First-principles data

## ScMgCsF6 (Imma, orthorhombic)
r²SCAN results
conventional cell volume: 588.6 Å³
number of atoms in the cell: 36
volume per atom: 16.35 Å³

## CrTa7 (Cmmm, orthorhombic)
PBEsol results
conventional cell volume: 270.2 Å³
number of atoms in the cell: 16
volume per atom: 16.88 Å³

## InAl3P3Bi (P3m1, trigonal)
LDA results
conventional cell volume: 188.5 Å³
number of atoms in the cell: 8

## Ca2CuZn3 (R-3m)
PBEsol results
conventional cell volume (hexagonal axes): 332.0 Å³
number of formula units Z: 3

## InAlS3 (Cc)
PET-MAD-S 1.6 (machine-learned potential) results
conventional cell volume (20 atoms): 487.5 Å³

## Ni3Co3FeMn (P4mm, tetragonal)
MEAM (force field) results
conventional cell volume: 89.82 Å³
number of formula units Z: 1

## Zn4PdNi3As4 (P-43m, cubic)
PBEsol results
conventional cell volume: 182.9 Å³
number of atoms in the cell: 12

## LuY3La2O9 (P3m1, trigonal)
r²SCAN results
conventional cell volume (15 atoms): 215.4 Å³
volume per atom: 14.36 Å³

## Pb3Ga3SbSi2O14 (P321)
r²SCAN results
conventional cell volume: 308.7 Å³
number of atoms in the cell: 23

## SnCdO3 (P21/m, monoclinic)
HSE06 results
conventional cell volume: 149.9 Å³
number of formula units Z: 2

## Zn3HgS2Te2 (R3m, rhombohedral)
r²SCAN results
conventional cell volume (hexagonal axes, 24 atoms): 609.3 Å³

## YTe2Se (Cmcm)
r2SCAN+rVV10 results
conventional cell volume: 445.4 Å³
number of formula units Z: 4

## BeNF7 (Cmc21, orthorhombic)
r2SCAN+rVV10 results
conventional cell volume: 428.4 Å³
number of atoms in the cell: 36
volume per atom: 11.90 Å³

## In2SrAs2 (P63/mmc, hexagonal)
MS2 results
conventional cell volume (Z = 2): 282.3 Å³

## Hf2N2Po (P21/c, monoclinic)
r²SCAN results
conventional cell volume: 189.7 Å³
number of formula units Z: 2

## Ba2Ti3O8 (C2/m)
r²SCAN results
conventional cell volume: 375.4 Å³
number of atoms in the cell: 26